First-principles data

| Crystal | Symmetry | System | expt. | Theory | Result |
|---|---|---|---|---|---|
| cubic Cu | Fm3̄m | -1.6% (001) biaxial strain | - | RPBE | ρ_0λ within the basal plane 6.935 10⁻¹⁶ Ω m²; product of resistivity and electron mean free path along the c direction 6.782 10⁻¹⁶ Ω m²; total energy per atom referenced to zero strain 2.109 meV per atom; average of the two in-plane principal stresses (tension taken as positive) -2.229 GPa |
| tetragonal GaBP₂ | P4̄m2 | - | - | optB88-vdW | softest optical mode frequency at q = 0 (negative if unstable) 168.1 cm⁻¹ |
| SrPtRh2O6 | Cmmm | - | - | DFT-r2SCAN | max. atomic moment 0.34 μB; μ_0M 0.14 T; abs(P(E_F)) 1 %; energy by which FM order is favored over the best competing order 13 meV per magnetic atom |
| Li2Ga2Se3S | Pc | - | - | DFT-PBE | total magnetic moment per atom 0.0 μ_B/atom |
| monoclinic PtSnS₄ | C2/m | ultrathin sheet, 2-layer | - | PET-MAD-S 1.6+D3(BJ) (machine-learned potential) | cleavage energy 0.4 J m-2 |
| hexagonal Co₁₁Ce₃B₄ | P6/mmm | - | saturation moment per atom 0.271 μB (20 K, neutron diffraction) | DFT-PBE | max. atomic moment 1.44 μB; μ_0M 0.23 T; abs(P(E_F)) 58 % |
| Al₂ZnO₄ spinel | - | -2.4% axial strain in the [001] direction | - | DFT-HSE06 | calculated smallest valence-to-conduction band gap at the same k-point 5.734 eV |
| rhombohedral TlLuAsCl | R3m | ultrathin sheet, 2-layer | - | PBE+D3(BJ) | cleavage energy 0.3 J m-2 |